TaZrMo₄ in No. 216, in the HfZrMo₄ lattice by MS2 -> DOS within ~0.2 eV of EF 0.619 states/eV per atom
IrRu₃ in No. 221 by PBEsol+DMFT -> max. long-lived d moment (PM state) 0.116 μB, max. instantaneous d moment 1.587 μB, m*/m_band 1.173
MgHf₃P₄ in No. 13 by DFT-r2SCAN -> average QTAIM charge of Mg 1.69 e, average QTAIM charge of Hf 1.87 e, average QTAIM charge of P -1.82 e
MgWRh₂(110) in No. 123, 8.1 Å thick film by HISS (remark: doubtful: it includes the strain energy of another functional's geometry) -> E_surf 2.12 J/m²
CrFe₄Al₃ in No. 123 by DFT-r2SCAN -> Cr 3d projected DOS at the Fermi level (states/eV per Cr atom) 0.82, Fe 3d projected DOS at the Fermi level (states/eV per Fe atom) 0.82, Al 3p projected DOS at the Fermi level (states/eV per Al atom) 0.14
WRu₃ in No. 139 by DFT-HSE06 -> lowest zone-centre optic mode frequency (negative when imaginary) 88.99 cm⁻¹
YScCr₂O₆ in No. 146 by r2SCAN+U and HSE06 (remark: signs depend on the cell's orientation) -> e11 component of the piezoelectric stress tensor -0.34 C m⁻², e14 component of the piezoelectric stress tensor 0.06 C m⁻², e15 component of the piezoelectric stress tensor -0.10 C m⁻², e22 component of the piezoelectric stress tensor 0.31 C m⁻², e31 component of the piezoelectric stress tensor -0.28 C m⁻², e33 component of the piezoelectric stress tensor -2.11 C m⁻²
HfZrC₂ in No. 123 by DFT-r2SCAN -> hafnium phonon band centre 154 cm⁻¹, zirconium phonon band centre 225 cm⁻¹, carbon phonon band centre 545 cm⁻¹
C₃₂H₂₈N₆NiO₄ in No. 2 by r2SCAN+rVV10 -> saturation magnetic polarisation Js 0.035 T
Y₄Hf₃O₁₂ in No. 2, hydrogen interstitial defect by r2SCAN with HSE06 band edges -> transition level ε(+/-) measured from the VBM 3.50 eV, transition level ε(+/-) measured down from the CBM 2.62 eV
Rb₂LiFeH₆ in No. 164 by DFT-HSE06 -> calculated bandgap energy 3.51 eV
P-3m1 Ta2C(0001) on I41/amd HfSiO4(101) by r2SCAN+rVV10 (remark: this method failed a lab check: work of separation) -> ideal work of separation (W_sep) 1.77 J/m²
LiAg₂PS₄ in No. 121, fluorine at the sulfur position by r2SCAN with HSE06 band edges -> transition level ε(+/-) measured from the VBM 1.26 eV, transition level ε(+/-) measured down from the CBM 1.50 eV
CaGaP in No. 62 by DFT-r2SCAN -> total solar absorptance of an opaque surface 61 %, light transmittance τv of a 10 nm layer 28 %, width of the energy range where the principal components of Re ε differ in sign 0.00 eV, avg. Im ε_inter for λ from 800 to 2500 nm 7.7
CrRhPtPd in No. 99 by DFT-HSE06 -> calculated bandgap energy 0.00 eV
Sc₅Mg₂RuIr₂ in No. 127 by DFT-r2SCAN -> imaginary part of the dielectric constant due to interband transitions at 0.5 eV 96, imaginary part of the dielectric constant due to interband transitions at 0.75 eV 61, imaginary part of the dielectric constant due to interband transitions at 1 eV 39, imaginary part of the dielectric constant due to interband transitions at 1.25 eV 26, imaginary part of the dielectric constant due to interband transitions at 1.5 eV 25, imaginary part of the dielectric constant due to interband transitions at 2 eV 18
Na₅AuO₃ in No. 72 by DFT-r2SCAN -> formation energy from the elements -1.25 eV per atom
Cu₂MgSiSe₂S₂ in No. 42, holes in the valence band by r2SCAN + SOC -> thermoelectric power (TEP) at room temperature with doping of 1e+18 per cubic centimetre 582 uV/K, thermoelectric power (TEP) at room temperature with doping of 1e+19 per cubic centimetre 386 uV/K, thermoelectric power (TEP) at room temperature with doping of 1e+20 per cubic centimetre 209 uV/K, thermoelectric power (TEP) at room temperature with doping of 1e+21 per cubic centimetre 108 uV/K
Zn₂HfGeO₆ in No. 146 by DFT-PBEsol -> calculated bandgap energy 2.55 eV
HgCd₃Se₄ in No. 215, in the HgZn₃Se₄ lattice by DD-r2SCANH+SOC -> calculated smallest direct gap 1.506 eV
Mn2Rh3Sb in P-3m1, +1.5% biaxial strain in the (0001) plane by PBEsol+DMFT -> max. long-lived d moment (PM state) 3.987 μB, max. instantaneous d moment 4.079 μB
AgCuHgSiS₄ in No. 82, phosphorus at the silicon position by DFT-HSE06 -> transition level ε(+/0) measured from the VBM 1.45 eV, transition level ε(+/0) measured down from the CBM 0.01 eV
Ca₂Pd₇InP₃ in No. 119 by DFT-r2SCAN -> palladium 4d occupation number per atom 9.3, DOS-weighted average of E − EF over occupied Pd 4d states -3.39 eV, indium 5s occupation number per atom 1.2, DOS-weighted average of E − EF over occupied In 5s states -6.02 eV, indium 5p occupation number per atom 2.0, DOS-weighted average of E − EF over occupied In 5p states -3.81 eV
Pd₄CuInP in No. 123 by DFT-r2SCAN -> unsigned quadrupole coupling constant (QCC) of In 72.5 MHz, highest nuclear quadrupole resonance frequency of indium 12.1 MHz, EFG Vzz (P) 1.39 ×10²¹ V/m², EFG asymmetry (P) 0.00